Simulation summary

At the r2SCAN meta-GGA level, W2Pd3Pt (No. 25) shows an imaginary dielectric function ε2 (interband only) at 0.5 eV of 34, an imaginary dielectric function ε2 (interband only) at 0.75 eV of 27, an imaginary dielectric function ε2 (interband only) at 1 eV of 30, an imaginary dielectric function ε2 (interband only) at 1.25 eV of 39, an imaginary dielectric function ε2 (interband only) at 1.5 eV of 35 and an imaginary dielectric function ε2 (interband only) at 2 eV of 28. According to r2SCAN meta-GGA, Ta3VRu2 (No. 123) has an imaginary dielectric function ε2 (interband only) at 0.5 eV of 56, an imaginary dielectric function ε2 (interband only) at 0.75 eV of 42, an imaginary dielectric function ε2 (interband only) at 1 eV of 46, an imaginary dielectric function ε2 (interband only) at 1.25 eV of 48, an imaginary dielectric function ε2 (interband only) at 1.5 eV of 39 and an imaginary dielectric function ε2 (interband only) at 2 eV of 27. At the r2SCAN meta-GGA level, Hf2TiNbC4 (No. 10) shows an imaginary dielectric function ε2 (interband only) at 3 eV of 14 and an imaginary dielectric function ε2 (interband only) at 5 eV of 10. According to r2SCAN meta-GGA, Pt9AuAl2 (No. 123) has an imaginary dielectric function ε2 (interband only) at 0.5 eV of 94, an imaginary dielectric function ε2 (interband only) at 0.75 eV of 61, an imaginary dielectric function ε2 (interband only) at 1 eV of 38, an imaginary dielectric function ε2 (interband only) at 1.25 eV of 30, an imaginary dielectric function ε2 (interband only) at 1.5 eV of 30 and an imaginary dielectric function ε2 (interband only) at 2 eV of 31. According to r²SCAN+rVV10, In4Sb3Se (No. 121) has an imaginary dielectric function ε2 (interband only) at 3 eV of 12 and an imaginary dielectric function ε2 (interband only) at 5 eV of 9.6. According to r2SCAN meta-GGA, Mg2CuGa2 (No. 12) has an imaginary dielectric function ε2 (interband only) at 3 eV of 16 and an imaginary dielectric function ε2 (interband only) at 5 eV of 3.4. According to r2SCAN meta-GGA, Ta3CP (No. 63) has an imaginary dielectric function ε2 (interband only) at 3 eV of 16 and an imaginary dielectric function ε2 (interband only) at 5 eV of 9.8. At the r2SCAN meta-GGA level, ZrTiSn (No. 129) shows an imaginary dielectric function ε2 (interband only) at 3 eV of 13 and an imaginary dielectric function ε2 (interband only) at 5 eV of 8.0. According to r²SCAN+rVV10, indium bismuthide (No. 129) has an imaginary dielectric function ε2 (interband only) at 0.5 eV of 47, an imaginary dielectric function ε2 (interband only) at 0.75 eV of 39, an imaginary dielectric function ε2 (interband only) at 1 eV of 35, an imaginary dielectric function ε2 (interband only) at 1.25 eV of 41, an imaginary dielectric function ε2 (interband only) at 1.5 eV of 49 and an imaginary dielectric function ε2 (interband only) at 2 eV of 42. At the r2SCAN meta-GGA level, Rh2Al5 (No. 194) shows an imaginary dielectric function ε2 (interband only) at 0.5 eV of 19, an imaginary dielectric function ε2 (interband only) at 0.75 eV of 39, an imaginary dielectric function ε2 (interband only) at 1 eV of 51, an imaginary dielectric function ε2 (interband only) at 1.25 eV of 34, an imaginary dielectric function ε2 (interband only) at 1.5 eV of 19 and an imaginary dielectric function ε2 (interband only) at 2 eV of 22. According to r2SCAN meta-GGA, Mg3Au3Zn2 (No. 71) has an imaginary dielectric function ε2 (interband only) at 0.5 eV of 100, an imaginary dielectric function ε2 (interband only) at 0.75 eV of 50, an imaginary dielectric function ε2 (interband only) at 1 eV of 36, an imaginary dielectric function ε2 (interband only) at 1.25 eV of 29, an imaginary dielectric function ε2 (interband only) at 1.5 eV of 21 and an imaginary dielectric function ε2 (interband only) at 2 eV of 13. At the r2SCAN meta-GGA level, CuPtSe3 (No. 12) shows an imaginary dielectric function ε2 (interband only) at 3 eV of 14 and an imaginary dielectric function ε2 (interband only) at 5 eV of 4.5. According to r2SCAN meta-GGA, RhPt3B2 (No. 12) has an imaginary dielectric function ε2 (interband only) at 3 eV of 15 and an imaginary dielectric function ε2 (interband only) at 5 eV of 9.5. At the r2SCAN meta-GGA level, Mg2NiRh (No. 123) shows an imaginary dielectric function ε2 (interband only) at 0.5 eV of 45, an imaginary dielectric function ε2 (interband only) at 0.75 eV of 50, an imaginary dielectric function ε2 (interband only) at 1 eV of 40, an imaginary dielectric function ε2 (interband only) at 1.25 eV of 28, an imaginary dielectric function ε2 (interband only) at 1.5 eV of 21 and an imaginary dielectric function ε2 (interband only) at 2 eV of 15. At the r2SCAN meta-GGA level, HfCuAl2 (No. 63) shows an imaginary dielectric function ε2 (interband only) at 3 eV of 18 and an imaginary dielectric function ε2 (interband only) at 5 eV of 13. According to r2SCAN meta-GGA, ZrTa2Nb6 (C2/m) has an imaginary dielectric function ε2 (interband only) at 0.5 eV of 145, an imaginary dielectric function ε2 (interband only) at 0.75 eV of 63, an imaginary dielectric function ε2 (interband only) at 1 eV of 30, an imaginary dielectric function ε2 (interband only) at 1.25 eV of 20, an imaginary dielectric function ε2 (interband only) at 1.5 eV of 16 and an imaginary dielectric function ε2 (interband only) at 2 eV of 14. At the r2SCAN meta-GGA level, CeCrGe3 (No. 194) shows an imaginary dielectric function ε2 (interband only) at 3 eV of 20 and an imaginary dielectric function ε2 (interband only) at 5 eV of 11. At the r2SCAN meta-GGA level, Mg2Pt9Zn (P4/mmm) shows an imaginary dielectric function ε2 (interband only) at 0.5 eV of 50, an imaginary dielectric function ε2 (interband only) at 0.75 eV of 36, an imaginary dielectric function ε2 (interband only) at 1 eV of 38, an imaginary dielectric function ε2 (interband only) at 1.25 eV of 38, an imaginary dielectric function ε2 (interband only) at 1.5 eV of 31 and an imaginary dielectric function ε2 (interband only) at 2 eV of 24. At the r2SCAN meta-GGA level, YAg2Al2 (No. 129) shows an imaginary dielectric function ε2 (interband only) at 0.5 eV of 50, an imaginary dielectric function ε2 (interband only) at 0.75 eV of 35, an imaginary dielectric function ε2 (interband only) at 1 eV of 26, an imaginary dielectric function ε2 (interband only) at 1.25 eV of 18, an imaginary dielectric function ε2 (interband only) at 1.5 eV of 15 and an imaginary dielectric function ε2 (interband only) at 2 eV of 7.8. According to r2SCAN meta-GGA, Sr2Ir2In3 (No. 12) has an imaginary dielectric function ε2 (interband only) at 0.5 eV of 57, an imaginary dielectric function ε2 (interband only) at 0.75 eV of 39, an imaginary dielectric function ε2 (interband only) at 1 eV of 31, an imaginary dielectric function ε2 (interband only) at 1.25 eV of 28, an imaginary dielectric function ε2 (interband only) at 1.5 eV of 20 and an imaginary dielectric function ε2 (interband only) at 2 eV of 11. At the r2SCAN meta-GGA level, Ca2ScS3 (P-3m1) shows an imaginary dielectric function ε2 (interband only) at 0.5 eV of 0.02, an imaginary dielectric function ε2 (interband only) at 0.75 eV of 0.14, an imaginary dielectric function ε2 (interband only) at 1 eV of 2.5, an imaginary dielectric function ε2 (interband only) at 1.25 eV of 13, an imaginary dielectric function ε2 (interband only) at 1.5 eV of 4.6 and an imaginary dielectric function ε2 (interband only) at 2 eV of 1.2. According to r2SCAN meta-GGA, Co2IrPt (R-3m) has an imaginary dielectric function ε2 (interband only) at 0.5 eV of 79, an imaginary dielectric function ε2 (interband only) at 0.75 eV of 69, an imaginary dielectric function ε2 (interband only) at 1 eV of 57, an imaginary dielectric function ε2 (interband only) at 1.25 eV of 45, an imaginary dielectric function ε2 (interband only) at 1.5 eV of 37 and an imaginary dielectric function ε2 (interband only) at 2 eV of 27. According to r2SCAN meta-GGA, Rh2AuGa2 (No. 127) has an imaginary dielectric function ε2 (interband only) at 0.5 eV of 58, an imaginary dielectric function ε2 (interband only) at 0.75 eV of 45, an imaginary dielectric function ε2 (interband only) at 1 eV of 25, an imaginary dielectric function ε2 (interband only) at 1.25 eV of 22, an imaginary dielectric function ε2 (interband only) at 1.5 eV of 20 and an imaginary dielectric function ε2 (interband only) at 2 eV of 12. According to r2SCAN meta-GGA, BaNi4P2 (No. 166) has an imaginary dielectric function ε2 (interband only) at 0.5 eV of 41, an imaginary dielectric function ε2 (interband only) at 0.75 eV of 21, an imaginary dielectric function ε2 (interband only) at 1 eV of 21, an imaginary dielectric function ε2 (interband only) at 1.25 eV of 16, an imaginary dielectric function ε2 (interband only) at 1.5 eV of 15 and an imaginary dielectric function ε2 (interband only) at 2 eV of 11. According to r2SCAN meta-GGA, TaNiAs (No. 62) has an imaginary dielectric function ε2 (interband only) at 0.5 eV of 78, an imaginary dielectric function ε2 (interband only) at 0.75 eV of 53, an imaginary dielectric function ε2 (interband only) at 1 eV of 37, an imaginary dielectric function ε2 (interband only) at 1.25 eV of 32, an imaginary dielectric function ε2 (interband only) at 1.5 eV of 23 and an imaginary dielectric function ε2 (interband only) at 2 eV of 19. At the r2SCAN meta-GGA level, MgAg2 (I4/mmm) shows an imaginary dielectric function ε2 (interband only) at 0.5 eV of 15, an imaginary dielectric function ε2 (interband only) at 0.75 eV of 41, an imaginary dielectric function ε2 (interband only) at 1 eV of 16, an imaginary dielectric function ε2 (interband only) at 1.25 eV of 8.1, an imaginary dielectric function ε2 (interband only) at 1.5 eV of 6.1 and an imaginary dielectric function ε2 (interband only) at 2 eV of 2.9. According to r2SCAN meta-GGA, La3RhAg2In3 (No. 189) has an imaginary dielectric function ε2 (interband only) at 0.5 eV of 62, an imaginary dielectric function ε2 (interband only) at 0.75 eV of 46, an imaginary dielectric function ε2 (interband only) at 1 eV of 28, an imaginary dielectric function ε2 (interband only) at 1.25 eV of 19, an imaginary dielectric function ε2 (interband only) at 1.5 eV of 21 and an imaginary dielectric function ε2 (interband only) at 2 eV of 19. According to r²SCAN+rVV10, Ba5SnI4 (I4/m) has an imaginary dielectric function ε2 (interband only) at 0.5 eV of 7.9, an imaginary dielectric function ε2 (interband only) at 0.75 eV of 2.4, an imaginary dielectric function ε2 (interband only) at 1 eV of 1.9, an imaginary dielectric function ε2 (interband only) at 1.25 eV of 4.0, an imaginary dielectric function ε2 (interband only) at 1.5 eV of 5.3 and an imaginary dielectric function ε2 (interband only) at 2 eV of 4.5. According to r²SCAN+rVV10, SrPdBi (I41md) has an imaginary dielectric function ε2 (interband only) at 0.5 eV of 30, an imaginary dielectric function ε2 (interband only) at 0.75 eV of 26, an imaginary dielectric function ε2 (interband only) at 1 eV of 10, an imaginary dielectric function ε2 (interband only) at 1.25 eV of 10, an imaginary dielectric function ε2 (interband only) at 1.5 eV of 11 and an imaginary dielectric function ε2 (interband only) at 2 eV of 11. At the r2SCAN meta-GGA level, Ba2Au3InGa4 (P-4m2) shows an imaginary dielectric function ε2 (interband only) at 0.5 eV of 62, an imaginary dielectric function ε2 (interband only) at 0.75 eV of 33, an imaginary dielectric function ε2 (interband only) at 1 eV of 24, an imaginary dielectric function ε2 (interband only) at 1.25 eV of 24, an imaginary dielectric function ε2 (interband only) at 1.5 eV of 21 and an imaginary dielectric function ε2 (interband only) at 2 eV of 21. At the r2SCAN meta-GGA level, Sc2MgMn (No. 123) shows an imaginary dielectric function ε2 (interband only) at 0.5 eV of 77, an imaginary dielectric function ε2 (interband only) at 0.75 eV of 30, an imaginary dielectric function ε2 (interband only) at 1 eV of 24, an imaginary dielectric function ε2 (interband only) at 1.25 eV of 15, an imaginary dielectric function ε2 (interband only) at 1.5 eV of 16 and an imaginary dielectric function ε2 (interband only) at 2 eV of 12. According to r2SCAN meta-GGA, Sr2Pd2Sn3 (No. 12) has an imaginary dielectric function ε2 (interband only) at 0.5 eV of 58, an imaginary dielectric function ε2 (interband only) at 0.75 eV of 41, an imaginary dielectric function ε2 (interband only) at 1 eV of 24, an imaginary dielectric function ε2 (interband only) at 1.25 eV of 24, an imaginary dielectric function ε2 (interband only) at 1.5 eV of 20 and an imaginary dielectric function ε2 (interband only) at 2 eV of 16.